Computed values

Q: What does DFT-r2SCAN give for Sc2GeSe [P63/mmc, No. 194]?
A: The volume of the conventional unit cell (Z = 2) is 168.7 Å³.

Task: estimate the DFT-r2SCAN result for Cd2HfO4 [C2/m, No. 12].
Answer: volume of the conventional unit cell 189.5 Å³ and number of atoms in the cell 14

Task: estimate the DFT (LDA) result for YNiHgGe2 [I-4m2, No. 119].
Answer: volume of the conventional unit cell 176.5 Å³ and number of atoms in the cell 10

Q: What does r2SCAN+rVV10 give for alpha-NiS [P63/mmc]?
A: The volume of the conventional unit cell (4 atoms) is 55.48 Å³.

Q: What does DFT-PBEsol give for B2 PbTe?
A: The volume of the conventional unit cell is 59.67 Å³ and the number of atoms in the cell is 2.

Task: estimate the DFT-r2SCAN result for Cd5S3Se2 [I-4m2].
Answer: volume of the conventional unit cell 534.4 Å³ and number of formula units Z 2

Task: estimate the DFT-r2SCAN result for HfCuSn [P63mc, No. 186].
Answer: volume of the conventional unit cell (Z = 2) 110.1 Å³

Task: estimate the DFT-PBE result for Ta3NbV2N6 [P-6, No. 174].
Answer: volume of the conventional unit cell 130.1 Å³ and number of atoms in the cell 12

Task: estimate the r2SCAN+rVV10 result for K3TeCl [Pnma, No. 62].
Answer: volume of the conventional unit cell 762.4 Å³, number of atoms in the cell 20 and volume per atom 38.12 Å³

Task: estimate the DFT (LDA) result for ordered In0.6Al0.4As [R3m, No. 160].
Answer: volume of the conventional unit cell (hexagonal axes, 30 atoms) 763.2 Å³ and volume per atom 25.44 Å³

Q: What does PET-OMat-S+D3(BJ) (machine-learned potential) give for Mg2HgZn2Se5 [R3m, No. 160]?
A: The volume of the conventional unit cell (hexagonal axes) is 757.0 Å³, the number of atoms in the cell is 30 and the volume per atom is 25.23 Å³.

Task: estimate the DFT-PBE result for Cs2MoNaF6 [Fm-3m, No. 225].
Answer: volume of the conventional unit cell 728.8 Å³ and number of formula units Z 4

Task: estimate the DFT-r2SCAN result for CaAu11In [C2/m, No. 12].
Answer: volume of the conventional unit cell (26 atoms) 505.4 Å³

Q: What does PET-MAD-S 1.6 (machine-learned potential) give for AgCuAl2 [Cmme, No. 67]?
A: The volume of the conventional unit cell is 237.7 Å³ and the number of atoms in the cell is 16.

Task: estimate the DFT-HSE06 result for Zr2WSi6 [C222, No. 21].
Answer: volume of the conventional unit cell 274.1 Å³ and number of atoms in the cell 18

Task: estimate the DFT-r2SCAN result for Co4Pd3Cu [Immm].
Answer: volume of the conventional unit cell (16 atoms) 203.2 Å³